Computed values

K₂NaLaF₆ in P4/mcc / MS1 / energy relative to the I4/m ordering: 54.21 meV/atom